| Compound | Space group | Functional | Remark | Net magnetic moment [μB/formula unit] |
|---|---|---|---|---|
| monoclinic La24ScTi7O48 | Cm | r2SCAN+U | the magnetic order is undecided | 7.00 |
| half-Heusler LiGaSi | - | r2SCAN+rVV10 | - | 0.00 |
| cubic CePtBi | F-43m | r2SCAN meta-GGA | - | 0.00 |
| WFeGa2Ge2 | P-4m2 | AM05 | another spin order may be lower | 2.30 |
| hexagonal KNb2PS2 | P63/mmc | r2SCAN meta-GGA | - | 0.00 |
| Gd3YV4O16 | C222 | r2SCAN meta-GGA | - | 7.00 |
| TlCuGaO4 | P21/m | r2SCAN meta-GGA | the magnetic order is undecided | 0.00 |
| orthorhombic CoMn2O3 | Cmc21 | r2SCAN+U | - | 0.00 |
| cubic Y3ThN4 | Pm-3m | r2SCAN meta-GGA | - | 0.00 |
| triclinic Mg2Ni5Mn4Al2Ge5O24 | P1 | r2SCAN meta-GGA | - | 0.00 |
| EuO | Fm-3m | rVV10 | - | 6.91 |
| cubic TiRu2Be | Fm-3m | r2SCAN meta-GGA | - | 0.00 |
| tetragonal Fe2PtMnNi4 | P4/mmm | PBEsol+SOC | another spin order may be lower | 11.03 |
| orthorhombic MnNi14Ir | Amm2 | r2SCAN meta-GGA | - | 14.10 |
| wurtzite manganese mononitride | - | AM05 | other calculations of this phase find no net moment | 1.23 |
| tetragonal Sc5Ga3 | I4/mcm | r2SCAN meta-GGA | - | 0.86 |